r2SCAN+rVV10 gives Pb27Ti2WO33 (space group P1) (remark: the magnetic order is undecided) a magnetic moment of 0.97 μB per formula unit.

r²SCAN gives Cu2GaO2(BO3) (space group P21/c) a magnetic moment of 0.00 μB per formula unit.

GGA-PBEsol gives Au8MnCu3 (space group C2/m) (remark: another spin order may be lower) a magnetic moment of 4.22 μB per formula unit.

GGA-PBE predicts that Co3Ni5B4 (space group Amm2) (remark: doubtful; another spin order may be lower) has a magnetic moment of 2.47 μB per formula unit.

DFT-LDA gives Ca2CoWO6 (space group Fm-3m) (remark: another spin order may be lower) a magnetic moment of 2.89 μB per formula unit.

r²SCAN predicts that CdZnO2 (space group P-4m2) has a magnetic moment of 0.00 μB per formula unit.

r2SCAN+D4 gives TaI4Br (space group I4) a magnetic moment of 0.00 μB per formula unit.

GGA-PBE gives HfVB2 (space group P63/mmc) a magnetic moment of 0.00 μB per formula unit.